First-principles data

crystal, space group, theory, remark, result
PtRh7, Fm-3m, r²SCAN, -, magnetic moment per formula unit 0.00 μB
L21 VRu2Ge, -, rVV10, -, total magnetic moment per formula unit 1.0 μB
V4MgO8, C2, r2SCAN+U, -, total magnetic moment per formula unit 0.00 μB
PdCo3V2, C2, GGA-PBEsol, another spin order may be lower, magnetic moment per formula unit 1.58 μB
Mg4Na3RbF12, R32, r²SCAN, -, net magnetic moment 0.00 μB/formula unit
Na2K, Fd-3m, r2SCAN+rVV10, -, net moment per formula unit 0.00 μB
Ti5FeSb2, I4/mcm, r²SCAN, the magnetic order is undecided, total magnetic moment per formula unit 2.46 μB
Cu2S3, P-1, GGA-PBE, -, magnetic moment 0.00 μB per formula unit
NiPd4Co4, I4/mmm, r²SCAN, another spin order may be lower, net magnetic moment 9.71 μB per formula unit
SnRh2Cs2, R-3m, r2SCAN+rVV10, the magnetic order is undecided, total spin moment 0.41 μB/formula unit
HgCu2SiTe3Se, Cm, r2SCANh, -, total magnetic moment 0.00 μB/formula unit
CdAu2Gd, Fm-3m, r²SCAN, -, magnetic moment per formula unit 7.35 μB